Crystal & Symmetry & Method & Result \\
\hline
hexagonal La2O3 & P-3m1 & PBEsol & cell volume 79.80 Å³; number of atoms in the cell 5; volume per atom 15.96 Å³ \\
Ag$_{5}$Sn & R32, rhombohedral & PET-MAD-S 1.6 (machine-learned potential) & cell volume (hexagonal axes, 18 atoms) 329.2 Å³ \\
BaGa$_{4}$Se$_{7}$ & Pc, monoclinic & HSEsol & cell volume (24 atoms) 623.0 Å³; volume per atom 25.96 Å³ \\
CuO & P4$_{2}$/mmc, tetragonal & PBEsol & cell volume 42.83 Å³; number of atoms in the cell 4 \\